Simulation summary

Formula; Symmetry; System; Theory; Remark; Result; experiment
tetragonal MgZn₂WAs₄; I4̄2m, No. 121; -; SCAN; -; electronic density of states near the Fermi level (within about 0.2 eV) 0.089 states/eV per atom; -
zinc blende TiN; -; -; r²SCAN; -; "electronic density of states near the Fermi level (within about 0.2 eV) 0.391 states/eV per atom; average electron speed at the Fermi level 5.478 10⁵ m/s; G_VRH 91.58 GPa; E_Hill 240.6 GPa; energy relative to the rock-salt phase 307.3 meV/atom; Hill-averaged Poisson ratio 0.313"; "TiN (Fm-3m): Young's modulus 440 GPa, Poisson's ratio 0.222 (ceramic, hot isostatically pressed at 180 MPa, about 99.3% dense, vibrating discs); TiN (cubic, Fm-3m): shear modulus 192 GPa"
Ta5W; P4/mmm; -; HSE06; -; electronic density of states near the Fermi level (within about 0.2 eV) 0.900 states/eV per atom; -
hexagonal HfMoP; P6̄2m, No. 189; fixed HfTiP cell; revTPSS; -; electronic density of states near the Fermi level (within about 0.2 eV) 0.438 states/eV per atom; -
tetragonal Ir₄Co (110) surface; I4/m, No. 87; film thickness 8.4 Å; PBEsol+SOC; -; "electronic density of states near the Fermi level (within about 0.2 eV) 1.374 states/eV per atom; largest local magnetic moment (spin contribution) 1.180 Bohr magnetons; largest magnitude of the atomic orbital moment μ_L 0.032 Bohr magnetons"; -
rhombohedral Pt₃Mn₄; R3, No. 146; under 10 GPa; PBEsol; "not the ground state; doubtful: the cells may be in different spin or electronic states, so their differences needn't come from the stated change"; "electronic density of states near the Fermi level (within about 0.2 eV) 1.239 states/eV per atom; spin polarisation in the vicinity of the Fermi level 4.48 %; largest local magnetic moment (spin contribution) 1.887 Bohr magnetons"; -
Zr2HfRh3; Immm; -; PBEsol; -; electronic density of states near the Fermi level (within about 0.2 eV) 0.475 states/eV per atom; -
tetragonal WCo₃Si₅; I4̄m2, No. 119; -; HSE06; -; electronic density of states near the Fermi level (within about 0.2 eV) 0.174 states/eV per atom; -
infinite-layer SrCuO2; P4/mmm; -; optB88-vdW; -; "electronic density of states near the Fermi level (within about 0.2 eV) 0.174 states/eV per atom; average electron speed at the Fermi level 6.911 10⁵ m/s"; -
MgHf2Pt4Zn; R-3m; +2.4% uniaxial strain along [0001], other dimensions held; HSE06; -; "electronic density of states near the Fermi level (within about 0.2 eV) 0.403 states/eV per atom; strain energy 7.580 meV/atom; axial stress under uniaxial loading (tensile positive) 5.649 GPa"; -
tetragonal Co₄AgRu₅; P4/mmm, No. 123; -; r²SCAN; -; "electronic density of states near the Fermi level (within about 0.2 eV) 1.175 states/eV per atom; spin polarisation in the vicinity of the Fermi level -5.56 %; largest local magnetic moment (spin contribution) 1.446 Bohr magnetons"; -
orthorhombic TaNi₂; Immm, No. 71; -; LAK; -; "electronic density of states near the Fermi level (within about 0.2 eV) 0.373 states/eV per atom; average electron speed at the Fermi level 4.556 10⁵ m/s"; -